Calculated properties

r2SCAN+rVV10 run on calcium tellurite (P2_1, No. 4) finished: cell volume V (Z = 6) = 496.8 Å³
r2SCAN+rVV10 run on SnCdO2 (P4mm, No. 99) finished: volume of the unit cell = 66.31 Å³, number of formula units Z = 1
r2SCAN+U run on Ni3Mg2O5 (P2_1/m, No. 11) finished: unit cell volume = 737.6 Å³, number of formula units Z = 8, volume per atom = 9.220 Å³
BEEF-vdW run on ThCs2Br6 (Fm-3m, No. 225) finished: unit cell volume = 1581 Å³, number of atoms in the cell = 36
r2SCAN+rVV10 run on ZnMg3CaO5 (R3m, No. 160) finished: unit cell volume (hexagonal axes) = 304.2 Å³, number of formula units Z = 3
PBEsol run on Al2NiCu3Ti2 (Pn-3m, No. 224) finished: cell volume (Z = 2) = 207.9 Å³
mBEEF run on SnPtBaSi2 (I4mm, No. 107) finished: unit cell volume = 218.1 Å³, number of atoms in the cell = 10, volume per atom = 21.81 Å³
rVV10 run on NaB3O5 (P21/c) finished: cell volume (108 atoms) = 1205 Å³